Computed values

We ran r2SCAN with spin–orbit coupling on Sc2CoPd (No. 123) and found that its MAE density is 0.14 MJ/m³.

We ran r2SCAN with spin–orbit coupling on YVSn (No. 129) and found that its MAE density is 0.53 MJ/m³ and its magnetocrystalline energy is 0.23 meV per magnetic atom.

When MnInGaO4 (Imma) is calculated with r2SCAN with spin–orbit coupling, the MAE density is 0.012 MJ/m³.

When Ca3Ni8Zn (R3m) is calculated with r2SCAN with spin–orbit coupling, the MAE density is 0.13 MJ/m³, the magnetocrystalline energy is 0.017 meV per magnetic atom and the net spin magnetization is 0.13 T.

When FrKMnCl4 (No. 11) is calculated with r2SCAN with spin–orbit coupling, the MAE density is 0.011 MJ/m³.

When Ca2LaNi6Pt3 (No. 166) is calculated with r2SCAN with spin–orbit coupling, the MAE density is 1.17 MJ/m³ and the net spin magnetization is 0.15 T.

When RbFe2Te3 (No. 63) is calculated with r2SCAN with spin–orbit coupling, the MAE density is 0.33 MJ/m³ and the magnetocrystalline energy is 0.19 meV per magnetic atom.

We ran r2SCAN with spin–orbit coupling on BaFe4O7 (No. 176) and found that its MAE density is 0.17 MJ/m³ and its magnetocrystalline energy is 0.043 meV per magnetic atom.

We ran r2SCAN with spin–orbit coupling on MnPt3 (No. 194) and found that its MAE density is -0.41 MJ/m³, its magnetocrystalline energy is -0.16 meV per magnetic atom and its net spin magnetization is 0.91 T. In experiments on MnPt3 (AuCu3 type, Pm-3m), the saturation magnetisation is 0.5 T (293 K).

We ran r2SCAN with spin–orbit coupling on Ca2CrF6 (No. 136) and found that its MAE density is 0.12 MJ/m³, its magnetocrystalline energy is 0.098 meV per magnetic atom, its magnetic anisotropy field HK is 0.85 T, its dimensionless magnetic hardness (κ) is 1.09, its upper limit of the energy product is 25 kJ/m³ and its net spin magnetization is 0.35 T.

We ran r2SCAN with spin–orbit coupling on LiMnAs (P4/nmm) and found that its MAE density is 0.54 MJ/m³ and its magnetocrystalline energy is 0.18 meV per magnetic atom.

We ran r2SCAN with spin–orbit coupling on ZnFe2Cl8 (No. 12) and found that its MAE density is 0.086 MJ/m³ and its magnetocrystalline energy is 0.075 meV per magnetic atom.